formula & symmetry & method & result \\
\hline
Bi3O11Ti3 & Pn-3 & r²SCAN & cell volume 799.7 Å³; number of atoms in the cell 68 \\
Au2SSe3Y6 & C2/m & r²SCAN & cell volume 582.5 Å³; number of formula units Z 2; volume per atom 24.27 Å³ \\
CrVO4-type O4PTl & - & r²SCAN+rVV10 & cell volume (24 atoms) 308.6 Å³ \\
Cd2PbS2Te & I-4m2 & SevenNet-l3i5 (machine-learned potential) & cell volume 393.3 Å³; number of atoms in the cell 12 \\
BiCo2Sc8 & C2/m & r²SCAN & cell volume (22 atoms) 481.6 Å³ \\
LuO3V & Pnma & r²SCAN & cell volume 217.7 Å³; number of atoms in the cell 20; volume per atom 10.88 Å³ \\
LaO6Rb3Sb2 & P-3m1 & r²SCAN & cell volume (12 atoms) 257.4 Å³ \\
LuS2Sc & P4/mmm & GGA-PBE & cell volume 74.95 Å³; number of formula units Z 1 \\